Calculated properties

Task: estimate the r²SCAN result for Co7Fe9 (Pm-3m, #221).
Answer: vibrational entropy S_vib at T = 50 K 10 J/(mol K), vibrational entropy S_vib at T = 100 K 77 J/(mol K), vibrational entropy S_vib at T = 200 K 248 J/(mol K), vibrational entropy S_vib at T = 298 K 384 J/(mol K), vibrational entropy S_vib at T = 600 K 646 J/(mol K) and vibrational entropy S_vib at T = 1000 K 846 J/(mol K)

Task: estimate the r²SCAN result for Eu5Li6Sn9 (Cmcm, #63).
Answer: E_hull 0.0 meV/atom, energy of cohesion 3.11 eV per atom, electronic DOS g(EF) 0.34 per eV per atom, bare electronic specific heat coefficient γ 16.2 mJ/(mol K²), volumetric mass density 5.96 g cm⁻³ and heat of formation with spin-orbit effects included -0.628 eV per atom

Task: estimate the r²SCAN result for ZrMn6GaGe5 (P-6m2).
Answer: E_hull 12 meV/atom, energy of cohesion 3.93 eV per atom, electronic DOS g(EF) 0.32 per eV per atom, bare electronic specific heat coefficient γ 9.6 mJ/(mol K²) and volumetric mass density 7.66 g cm⁻³

Task: estimate the r2SCAN+rVV10 result for CsSe3V (C2221, #20).
Answer: E_hull 13 meV/atom, energy of cohesion 3.80 eV per atom, electronic DOS g(EF) 0.24 per eV per atom, bare electronic specific heat coefficient γ 2.85 mJ/(mol K²) and volumetric mass density 5.01 g cm⁻³

Task: estimate the r2SCAN+rVV10 result for ordered Mg0.4Cd0.6Se (I-4m2, #119).
Answer: vibrational entropy S_vib at T = 50 K 13.4 J/(mol K), vibrational entropy S_vib at T = 100 K 31.6 J/(mol K), vibrational entropy S_vib at T = 200 K 59.0 J/(mol K), vibrational entropy S_vib at T = 298 K 77.2 J/(mol K), vibrational entropy S_vib at T = 600 K 111.0 J/(mol K) and vibrational entropy S_vib at T = 1000 K 136.4 J/(mol K)

Q: What does r²SCAN give for GdYScSbO7 (Imma)?
A: The CV at 50 K is 32 J/(mol K), the CV at 100 K is 87 J/(mol K), the CV at 200 K is 169 J/(mol K), the CV at 298 K is 212 J/(mol K), the CV at 600 K is 255 J/(mol K) and the CV at 1000 K is 267 J/(mol K).

Task: estimate the r²SCAN result for Ag7Al5Y (Imm2, #44).
Answer: E_hull 0.0 meV/atom, energy of cohesion 3.45 eV per atom, electronic DOS g(EF) 0.31 per eV per atom, bare electronic specific heat coefficient γ 9.6 mJ/(mol K²) and volumetric mass density 7.18 g cm⁻³

Task: estimate the r²SCAN result for Nb2MnB2 (Immm).
Answer: E_hull 57 meV/atom, energy of cohesion 6.32 eV per atom, electronic DOS g(EF) 0.35 per eV per atom, bare electronic specific heat coefficient γ 4.15 mJ/(mol K²) and volumetric mass density 7.53 g cm⁻³

Task: estimate the r2SCAN+rVV10 result for In2MgTe4 (I-4, #82).
Answer: vibrational entropy S_vib at T = 50 K 63.0 J/(mol K), vibrational entropy S_vib at T = 100 K 137.9 J/(mol K), vibrational entropy S_vib at T = 200 K 240.8 J/(mol K), vibrational entropy S_vib at T = 298 K 306.6 J/(mol K), vibrational entropy S_vib at T = 600 K 426.3 J/(mol K) and vibrational entropy S_vib at T = 1000 K 515.2 J/(mol K)

Q: What does r2SCAN+rVV10 give for ordered Hg0.5Cd0.5Te (R3m, #160)?
A: The CV at 50 K is 28.8 J/(mol K), the CV at 100 K is 41.8 J/(mol K), the CV at 200 K is 47.6 J/(mol K), the CV at 298 K is 48.8 J/(mol K), the CV at 600 K is 49.6 J/(mol K) and the CV at 1000 K is 49.8 J/(mol K).

Task: estimate the r²SCAN result for Ho3Os (Pnma, #62) (remark: 4f levels left out).
Answer: E_hull 0.0 meV/atom, electronic DOS g(EF) 0.63 per eV per atom, bare electronic specific heat coefficient γ 5.88 mJ/(mol K²), volumetric mass density 11.03 g cm⁻³ and heat of formation with spin-orbit effects included -0.331 eV per atom

Q: What does r²SCAN give for Zr6CoGe2 (P-62m)?
A: The E_hull is 47 meV/atom, the energy of cohesion is 5.74 eV per atom, the electronic DOS g(EF) is 1.13 per eV per atom, the bare electronic specific heat coefficient γ is 23.85 mJ/(mol K²) and the volumetric mass density is 7.08 g cm⁻³.

Q: What does r²SCAN give for EuRu2Si2 (I4/mmm, #139)?
A: The E_hull is 0.0 meV/atom, the energy of cohesion is 5.64 eV per atom, the electronic DOS g(EF) is 0.66 per eV per atom, the bare electronic specific heat coefficient γ is 7.80 mJ/(mol K²) and the volumetric mass density is 7.84 g cm⁻³.

Q: What does r²SCAN give for amorphous Co81B19 (remark: a learned potential made the glass)?
A: The phonon entropy at 300 K is 3.04 k_B per atom and the vibrational zero-point energy is 47.7 meV/atom.

Q: What does r²SCAN give for CHfNbSn (P-3m1, #164)?
A: The E_hull is 3 meV/atom, the energy of cohesion is 6.58 eV per atom, the electronic DOS g(EF) is 0.31 per eV per atom, the bare electronic specific heat coefficient γ is 2.96 mJ/(mol K²), the volumetric mass density is 10.06 g cm⁻³ and the heat of formation with spin-orbit effects included is -0.663 eV per atom.

Task: estimate the r2SCAN+rVV10 result for amorphous Al76Hf15Si9 oxide (remark: a learned potential made the glass).
Answer: phonon entropy at 300 K 1.71 k_B per atom and vibrational zero-point energy 88.6 meV/atom

Q: What does r²SCAN give for HfIrPtRh (Pmmm, #47)?
A: The E_hull is 10 meV/atom, the energy of cohesion is 7.10 eV per atom, the electronic DOS g(EF) is 0.47 per eV per atom, the bare electronic specific heat coefficient γ is 4.44 mJ/(mol K²), the volumetric mass density is 18.02 g cm⁻³ and the heat of formation with spin-orbit effects included is -0.946 eV per atom.

Task: estimate the r²SCAN result for ClEu2H3 (P-3m1, #164).
Answer: vibrational entropy S_vib at T = 50 K 21.6 J/(mol K), vibrational entropy S_vib at T = 100 K 56.4 J/(mol K), vibrational entropy S_vib at T = 200 K 105.0 J/(mol K), vibrational entropy S_vib at T = 298 K 140.4 J/(mol K), vibrational entropy S_vib at T = 600 K 219.0 J/(mol K) and vibrational entropy S_vib at T = 1000 K 287.4 J/(mol K)

Task: estimate the r²SCAN result for As3CuIr4La2 (P-4m2, #115).
Answer: E_hull 18 meV/atom, energy of cohesion 5.69 eV per atom, electronic DOS g(EF) 0.32 per eV per atom, bare electronic specific heat coefficient γ 7.5 mJ/(mol K²), volumetric mass density 12.14 g cm⁻³ and heat of formation with spin-orbit effects included -0.784 eV per atom

Q: What does r²SCAN give for Y2CoIn8 (P4/mmm)?
A: The CV at 50 K is 129 J/(mol K), the CV at 100 K is 218 J/(mol K), the CV at 200 K is 257 J/(mol K), the CV at 298 K is 266 J/(mol K), the CV at 600 K is 273 J/(mol K) and the CV at 1000 K is 274 J/(mol K).

Q: What does r²SCAN give for WRh7 (Fm-3m)?
A: The E_hull is 54 meV/atom, the energy of cohesion is 5.87 eV per atom, the electronic DOS g(EF) is 0.87 per eV per atom, the bare electronic specific heat coefficient γ is 16.48 mJ/(mol K²), the volumetric mass density is 13.49 g cm⁻³ and the heat of formation with spin-orbit effects included is -0.106 eV per atom.

Task: estimate the r2SCAN, harmonic result for C4MoNTi4 (P63/mmc, #194).
Answer: upper-to-lower edge frequency ratio of the lowest phonon band gap (r2SCAN, 1 if no gap) 1.1, phonon zero-point energy computed with the r2SCAN functional 80.8 meV/atom and entropy of lattice vibrations at 298 K at the r2SCAN level 136 J/(mol K)

Task: estimate the r²SCAN result for LaScY4 (C2/m, #12).
Answer: E_hull 80 meV/atom, energy of cohesion 3.99 eV per atom, electronic DOS g(EF) 1.17 per eV per atom, bare electronic specific heat coefficient γ 16.56 mJ/(mol K²) and volumetric mass density 4.55 g cm⁻³

Task: estimate the PBEsol result for CuGaGe (F-43m, #216).
Answer: min. optical phonon freq. at Γ (imag. as negative) 146.9 cm^-1, average linear CTE at 300 K 16.66 ×10⁻⁶ K⁻¹, Grüneisen parameter at 300 K 1.888, Cp (300 K) 74.40 J/(mol K) and entropy at 298.15 K 112.47 J/(mol K)

Q: What does r²SCAN give for AlC2GeTa4 (P-6m2, #187)?
A: The E_hull is 37 meV/atom, the energy of cohesion is 7.36 eV per atom, the electronic DOS g(EF) is 0.33 per eV per atom, the bare electronic specific heat coefficient γ is 6.16 mJ/(mol K²), the volumetric mass density is 12.38 g cm⁻³ and the heat of formation with spin-orbit effects included is -0.541 eV per atom.

Task: estimate the r²SCAN result for AlB2Co2 (Cmmm, #65).
Answer: E_hull 69 meV/atom, energy of cohesion 5.35 eV per atom, electronic DOS g(EF) 0.36 per eV per atom, bare electronic specific heat coefficient γ 4.20 mJ/(mol K²) and volumetric mass density 6.25 g cm⁻³

Task: estimate the r²SCAN result for Ba2Au4In3Sb (P-4m2).
Answer: E_hull 89 meV/atom, energy of cohesion 3.39 eV per atom, electronic DOS g(EF) 0.63 per eV per atom, bare electronic specific heat coefficient γ 14.9 mJ/(mol K²), volumetric mass density 9.53 g cm⁻³ and heat of formation with spin-orbit effects included -0.650 eV per atom

Task: estimate the r²SCAN result for EuIn2Sn (P4/mmm, #123).
Answer: E_hull 0.0 meV/atom, energy of cohesion 3.06 eV per atom, electronic DOS g(EF) 0.58 per eV per atom, bare electronic specific heat coefficient γ 5.44 mJ/(mol K²), volumetric mass density 7.89 g cm⁻³ and heat of formation with spin-orbit effects included -0.510 eV per atom

Task: estimate the r²SCAN result for Pd3Zr (P63/mmc, #194).
Answer: E_hull 19 meV/atom, energy of cohesion 5.32 eV per atom, electronic DOS g(EF) 0.37 per eV per atom, bare electronic specific heat coefficient γ 3.48 mJ/(mol K²) and volumetric mass density 10.64 g cm⁻³

Q: What does r²SCAN give for MnAu3Ga (Cmcm)?
A: The E_hull is 56 meV/atom, the energy of cohesion is 3.48 eV per atom, the electronic DOS g(EF) is 0.23 per eV per atom, the bare electronic specific heat coefficient γ is 2.70 mJ/(mol K²), the volumetric mass density is 14.23 g cm⁻³ and the heat of formation with spin-orbit effects included is -0.224 eV per atom.

Task: estimate the PBEsol+DMFT result for Al4CoCu (R-3m, #166) (in the unit cell of PtCuAl4).
Answer: electronic specific heat coefficient 7.932 mJ/(mol K²)

Task: estimate the PET-MAD, harmonic, at constant volume, on a structure that the potential relaxed and DFT didn't result for CCu2Se3 (P1, #1).
Answer: lattice specific heat Cv at 298 K (harmonic phonons, ML potential) 128.4 J/(mol K)